Calculated properties

tetragonal LiS2TlZn [I-4m2] by PBEsol (remark: doubtful) -> Poisson's ratio ν_H in the Hill approximation 0.313, θ_D^el 214.6 K
ZrPt3Se5Te3 [P3m1], neutral Se vacancy (site 1 of 5), 36-atom cell by LDA -> mean density of states in a window of roughly ±0.4 eV centred on E_F 0.379 states/eV per atom
trigonal Cd2Sb2Yb (11-21) surface [P-3m1], Cd termination above Sb by r²SCAN+rVV10 -> outward relaxation of surface Cd atoms relative to the slab center -0.51 angstrom
trigonal CrEuO6Po [P-31c] by r²SCAN -> 5d-projected local density of states at the Fermi level per eV per europium atom 0.014, 4f-projected local density of states at the Fermi level per eV per europium atom 1.50, 3d-projected local density of states at the Fermi level per eV per chromium atom 0.58, 6p-projected local density of states at the Fermi level per eV per polonium atom 0.010, 2p-projected local density of states at the Fermi level per eV per oxygen atom 0.074
Sr2CaAl9 [R-3m] by r²SCAN -> ε_2^inter(3 eV) 15, ε_2^inter(5 eV) 3.2
Na3AmV2O8 [P21/c] by r²SCAN -> abs(m_spin) on Am (SOC) 5.19 μ_B
orthorhombic GeSn2Te3 [Immm] by r²SCAN+rVV10 -> real dielectric function ε_1(633 nm) -32, imaginary part of the dielectric function at 633 nm 40
tetragonal CaCs2F4 [I4/mmm] by r²SCAN -> Ca quadrupolar coupling magnitude 0.552 MHz, Ca NQR frequency ν_NQR (highest line) 0.118 MHz
rhombohedral IOTh [R-3m] by r²SCAN+rVV10 -> CBM effective mass 0.93 m_e
tetragonal BeSe2Zn [I-42d], mobile holes (h⁺) by r²SCAN + spin-orbit coupling -> peak relaxation-time-normalized power factor at 300 K 7.3 ×10¹⁰ W/(m K² s), peak relaxation-time-normalized power factor at 600 K 26 ×10¹⁰ W/(m K² s), peak relaxation-time-normalized power factor at 900 K 53 ×10¹⁰ W/(m K² s)
orthorhombic N3Sc2Zr [Immm], -1.5% strain along [010], no Poisson relaxation by r²SCAN -> mean density of states in a window of roughly ±0.2 eV centred on E_F 0.183 states/eV per atom, energy relative to the unstrained structure 4.099 meV atom⁻¹, σ (uniaxial, tension positive) -7.850 GPa
MgNi2O3 [Immm], at 600 K by r²SCAN+U -> 50% quantile of the κ_L-weighted phonon frequency distribution 85 cm-1, 90% quantile of the κ_L-weighted phonon frequency distribution 272 cm-1
K3Dy3PaS8 [R-3m] by r²SCAN+rVV10 -> conduction-band density-of-states effective mass 0.78 m_e, 300 K effective density of conduction-band states N_C 1.7e+19 per cm³, energy separation to the next conduction band of the same spin 0.13 eV, m_dh* 16 m_e, VB effective density of states at 300 K 1.7e+21 per cm³, splitting between the top valence band and the next same-spin band 2.26 eV
tetragonal K2O7PuTa2 [I4/mmm] by r²SCAN -> volume 14.4 Å³/atom
La8ZnSi2 [C2/m] by r²SCAN -> heat of formation -0.34 eV atom⁻¹
ScUO4 [P21/c] by r²SCAN+U -> theoretical smallest valence-to-conduction band separation at the same k-point 2.25 eV, theoretical band gap including spin-orbit coupling 2.02 eV
monoclinic Br2PdPo [P2_1/m] by r²SCAN+rVV10 shifted to the HSE06 gap -> theoretical offset of the absorption onset above the band gap 0.54 eV, E_onset (direct absorption, α = 10/μm) 1.60 eV, direct-transition absorption coefficient α(589 nm) 35 per μm, ideal PCE at 0.5 μm absorber thickness (direct transitions only) 17.0 %
monoclinic CeRbSe3Sn [P2_1/m] by r²SCAN+rVV10 shifted to the HSE06 gap -> refractive index at 589 nm at 12° to the c axis 2.35, refractive index at 589 nm for light polarized at 29° to a 2.65, refractive index along the b axis at 589 nm 2.86
orthorhombic Al4Ba7Sn9 [Fmm2] by r²SCAN -> 5d-projected local density of states at the Fermi level per eV per barium atom 0.53, 3p-projected local density of states at the Fermi level per eV per aluminum atom 0.23, 5s-projected local density of states at the Fermi level per eV per tin atom 0.043, 5p-projected local density of states at the Fermi level per eV per tin atom 0.26
monoclinic AsNSr2Zn [P2_1/m] by r²SCAN -> volume 22.6 Å³/atom
orthorhombic Hg2Ni2Tm3 [Cmmm] by r²SCAN+rVV10 -> elastic shear modulus 40 GPa, tensile modulus 104 GPa
amorphous Si28Al4.2Ca2.8O65 by r²SCAN+rVV10 (remark: a learned potential made the glass) -> volumetric mass density 2.35 g/cm^3
orthorhombic InLaO4Sr [Pca2_1], yttrium substitutional on strontium (Y(Sr)), under the most favorable growth conditions for the defect by r²SCAN with HSE06 band edges -> formation energy E_f of the defect with charge +1 for a Fermi level at the top of the valence band -2.27 eV, formation energy E_f of the defect with charge -1 for a Fermi level at the top of the valence band 5.94 eV
orthorhombic Co5Ga6Ir [Cmmm] by r²SCAN -> incompressibility 189 GPa
orthorhombic In2O5Ti [Pnma] by HSE06 -> theoretical E_gap 3.69 eV
monoclinic AsFe2P3 [Pm] by r²SCAN (remark: signs depend on the cell's orientation) -> d11 (SHG) 92.6 pm/V, d31 (SHG) 28.0 pm/V, d13 (SHG) 25.7 pm/V, d12 (SHG) 15.0 pm/V, d33 (SHG) 10.5 pm/V, d32 (SHG) 6.07 pm/V
ZnGaAlSe4 [I-4] by r²SCAN (remark: signs depend on the cell's orientation) -> electro-optic tensor element r63 -2.76 pm/V, electro-optic tensor element r41 -2.71 pm/V, electro-optic tensor element r51 0.37 pm/V, electro-optic tensor element r13 0.32 pm/V
AlC3Ta4 MAX phase, cadmium substitutional on aluminum (Cd(Al)), x_Cd = 16.7% by HISS -> mean density of states in a window of roughly ±0.4 eV centred on E_F 0.239 states/eV per atom
monoclinic RhS5Sb3Se3 [Cm] by rev-vdW-DF2 -> theoretical E_gap 0.00 eV
orthorhombic Al3Cu2HfNiY2 [Amm2] by r²SCAN -> per-atom electron population of the occupied Y(4d) states 2.2, mean energy of the filled yttrium 4d states measured from the Fermi level -2.11 eV, per-atom electron population of the occupied Hf(5d) states 3.0, mean energy of the filled hafnium 5d states measured from the Fermi level -2.10 eV, per-atom electron population of the occupied Ni(3d) states 8.9, mean energy of the filled nickel 3d states measured from the Fermi level -2.10 eV
monoclinic AsGe5Ta3 [C2] by PET-OMat-S (machine-learned potential) -> heat of formation -0.21 eV atom⁻¹
orthorhombic MoPt2W [Pmmm] by LDA (remark: without LO-TO splitting) -> maximum zone-center phonon frequency (no LO-TO splitting) 204 cm-1